r²SCAN gives Pd3Se4 (space group Fd-3m) an Im ε_inter at ħω = 3 eV of 10 and an Im ε_inter at ħω = 5 eV of 4.9.
r²SCAN gives IrYRa2O6 (space group Fm-3m) an Im ε_inter at ħω = 3 eV of 1.5 and an Im ε_inter at ħω = 5 eV of 0.63.
r²SCAN gives ZnTa (space group P4/mmm) an Im ε_inter at ħω = 3 eV of 20 and an Im ε_inter at ħω = 5 eV of 11.
r²SCAN predicts that CuZrY (space group Cmcm) has an Im ε_inter at ħω = 0.5 eV of 83, an Im ε_inter at ħω = 0.75 eV of 58, an Im ε_inter at ħω = 1 eV of 41, an Im ε_inter at ħω = 1.25 eV of 30, an Im ε_inter at ħω = 1.5 eV of 24 and an Im ε_inter at ħω = 2 eV of 18.
r²SCAN+rVV10 predicts that AlCaC (space group R-3m) has an Im ε_inter at ħω = 0.5 eV of 23, an Im ε_inter at ħω = 0.75 eV of 11, an Im ε_inter at ħω = 1 eV of 4.8, an Im ε_inter at ħω = 1.25 eV of 6.6, an Im ε_inter at ħω = 1.5 eV of 5.7 and an Im ε_inter at ħω = 2 eV of 6.3.
r²SCAN gives Al14GaMg (space group Amm2) an Im ε_inter at ħω = 3 eV of 4.2 and an Im ε_inter at ħω = 5 eV of 1.0.
r²SCAN gives SnRhLu (space group P-62m) an Im ε_inter at ħω = 3 eV of 15 and an Im ε_inter at ħω = 5 eV of 9.6.
r²SCAN predicts that Rh5MoSc2B2 (space group P4/mbm) has an Im ε_inter at ħω = 3 eV of 23 and an Im ε_inter at ħω = 5 eV of 12.
r²SCAN predicts that fcc neptunium dihydride has an Im ε_inter at ħω = 0.5 eV of 6.0, an Im ε_inter at ħω = 0.75 eV of 21, an Im ε_inter at ħω = 1 eV of 16, an Im ε_inter at ħω = 1.25 eV of 12, an Im ε_inter at ħω = 1.5 eV of 9.0 and an Im ε_inter at ħω = 2 eV of 12.
r²SCAN gives Rh3S8 (space group R-3) an Im ε_inter at ħω = 3 eV of 12 and an Im ε_inter at ħω = 5 eV of 8.1.
r²SCAN gives Al7Au3Ce (space group R-3c) an Im ε_inter at ħω = 0.5 eV of 24, an Im ε_inter at ħω = 0.75 eV of 23, an Im ε_inter at ħω = 1 eV of 29, an Im ε_inter at ħω = 1.25 eV of 35, an Im ε_inter at ħω = 1.5 eV of 30 and an Im ε_inter at ħω = 2 eV of 30.
r²SCAN gives AlPd5Y3 (space group Imma) an Im ε_inter at ħω = 3 eV of 10 and an Im ε_inter at ħω = 5 eV of 6.3.
r²SCAN gives AlZn2AuBa (space group Imm2) an Im ε_inter at ħω = 3 eV of 8.7 and an Im ε_inter at ħω = 5 eV of 4.4.
r²SCAN gives ZnRh5B2 (space group Immm) an Im ε_inter at ħω = 0.5 eV of 72, an Im ε_inter at ħω = 0.75 eV of 59, an Im ε_inter at ħω = 1 eV of 37, an Im ε_inter at ħω = 1.25 eV of 31, an Im ε_inter at ħω = 1.5 eV of 26 and an Im ε_inter at ħω = 2 eV of 24.
r²SCAN gives Zn4Ba3Ge4 (space group Immm) an Im ε_inter at ħω = 0.5 eV of 20, an Im ε_inter at ħω = 0.75 eV of 15, an Im ε_inter at ħω = 1 eV of 15, an Im ε_inter at ħω = 1.25 eV of 13, an Im ε_inter at ħω = 1.5 eV of 17 and an Im ε_inter at ħω = 2 eV of 20.
r²SCAN gives LaRhAuAl2 (space group P4/nmm) an Im ε_inter at ħω = 0.5 eV of 65, an Im ε_inter at ħω = 0.75 eV of 46, an Im ε_inter at ħω = 1 eV of 43, an Im ε_inter at ħω = 1.25 eV of 30, an Im ε_inter at ħω = 1.5 eV of 22 and an Im ε_inter at ħω = 2 eV of 16.
r²SCAN gives RhV11 (space group Immm) an Im ε_inter at ħω = 3 eV of 23 and an Im ε_inter at ħω = 5 eV of 8.5.
r²SCAN gives Ga2NiTb (space group Cmcm) an Im ε_inter at ħω = 0.5 eV of 41, an Im ε_inter at ħω = 0.75 eV of 30, an Im ε_inter at ħω = 1 eV of 22, an Im ε_inter at ħω = 1.25 eV of 23, an Im ε_inter at ħω = 1.5 eV of 31 and an Im ε_inter at ħω = 2 eV of 19.
r²SCAN predicts that In4AuPdSr2 (space group Amm2) has an Im ε_inter at ħω = 0.5 eV of 43, an Im ε_inter at ħω = 0.75 eV of 41, an Im ε_inter at ħω = 1 eV of 33, an Im ε_inter at ħω = 1.25 eV of 27, an Im ε_inter at ħω = 1.5 eV of 21 and an Im ε_inter at ħω = 2 eV of 17.
r²SCAN predicts that Al2Ag3Y (space group Cmmm) has an Im ε_inter at ħω = 0.5 eV of 62, an Im ε_inter at ħω = 0.75 eV of 33, an Im ε_inter at ħω = 1 eV of 15, an Im ε_inter at ħω = 1.25 eV of 11, an Im ε_inter at ħω = 1.5 eV of 11 and an Im ε_inter at ħω = 2 eV of 12.
r²SCAN predicts that InZnPtNi (space group F-43m) has an Im ε_inter at ħω = 0.5 eV of 12, an Im ε_inter at ħω = 0.75 eV of 5.2, an Im ε_inter at ħω = 1 eV of 6.8, an Im ε_inter at ħω = 1.25 eV of 8.9, an Im ε_inter at ħω = 1.5 eV of 10 and an Im ε_inter at ħω = 2 eV of 11.
r²SCAN predicts that In3Pd4CaSr2 (space group P-4m2) has an Im ε_inter at ħω = 3 eV of 7.2 and an Im ε_inter at ħω = 5 eV of 4.0.
r²SCAN gives CuMn2Hf3 (space group P4/mmm) an Im ε_inter at ħω = 3 eV of 11 and an Im ε_inter at ħω = 5 eV of 11.
r²SCAN gives SrPdPtIn2 (space group P4/nmm) an Im ε_inter at ħω = 0.5 eV of 86, an Im ε_inter at ħω = 0.75 eV of 57, an Im ε_inter at ħω = 1 eV of 36, an Im ε_inter at ħω = 1.25 eV of 22, an Im ε_inter at ħω = 1.5 eV of 16 and an Im ε_inter at ħω = 2 eV of 11.
r²SCAN predicts that TiFeRuIr (space group F-43m) has an Im ε_inter at ħω = 3 eV of 32 and an Im ε_inter at ħω = 5 eV of 10.
r²SCAN predicts that ScZnGe (space group Pnma) has an Im ε_inter at ħω = 0.5 eV of 44, an Im ε_inter at ħω = 0.75 eV of 32, an Im ε_inter at ħω = 1 eV of 20, an Im ε_inter at ħω = 1.25 eV of 21, an Im ε_inter at ħω = 1.5 eV of 26 and an Im ε_inter at ħω = 2 eV of 19.
r²SCAN gives SnIn3Cu4 (space group Pmm2) an Im ε_inter at ħω = 3 eV of 9.6 and an Im ε_inter at ħω = 5 eV of 4.5.
r²SCAN gives Sc8As3Te4Se (space group R-3m) an Im ε_inter at ħω = 3 eV of 7.2 and an Im ε_inter at ħω = 5 eV of 9.2.
r²SCAN predicts that Ti2Ni2CuAl5 (space group P4/mbm) has an Im ε_inter at ħω = 0.5 eV of 73, an Im ε_inter at ħω = 0.75 eV of 48, an Im ε_inter at ħω = 1 eV of 41, an Im ε_inter at ħω = 1.25 eV of 38, an Im ε_inter at ħω = 1.5 eV of 39 and an Im ε_inter at ħω = 2 eV of 22.
r²SCAN gives Pt4IrSc5 (space group P4/mmm) an Im ε_inter at ħω = 3 eV of 3.6 and an Im ε_inter at ħω = 5 eV of 20.
r²SCAN gives Sc2CoPd (space group P4/mmm) an Im ε_inter at ħω = 3 eV of 10 and an Im ε_inter at ħω = 5 eV of 7.8.
r²SCAN predicts that SnMg2LaSi (space group I4mm) has an Im ε_inter at ħω = 3 eV of 15 and an Im ε_inter at ħω = 5 eV of 8.3.